Calculations on B2 RhGa(111) surface in Pm-3m (terminated by a half-occupied layer of Rh over Ga) with DFT (r2SCAN) yield an E_vac − E_F of 4.8 eV.
Calculations on MoB(310) surface in P21/m with DFT (r2SCAN) yield an E_vac − E_F of 4.8 eV.
With DFT (r2SCAN), we obtain for YCoC(001) surface in P42/mmc (terminated by a half-occupied layer of CoC over Y) an E_vac − E_F of 4.7 eV.
With DFT (r2SCAN), we obtain for WCrB2(100) surface in I41md (6.0 Å slab) an E_vac − E_F of 4.7 eV.
With DFT (r2SCAN), we obtain for ZrTi2Bi(010) surface in Cmcm an E_vac − E_F of 3.1 eV.
With DFT (r2SCAN), we obtain for CaRh2P2(001) surface in I4/mmm (terminated by a half-occupied layer of Ca over P) an E_vac − E_F of 2.5 eV.
With hybrid DFT (HSE06), we obtain for YRhAl4Ge2(11-20) surface in R-3m (4.1 Å slab) an E_vac − E_F of 4.0 eV.
With DFT (r2SCAN), we obtain for Ti5C4O(10-11) surface in R-3m (terminated by Ti over C, Ti, Ti, C and C) an E_vac − E_F of 3.7 eV.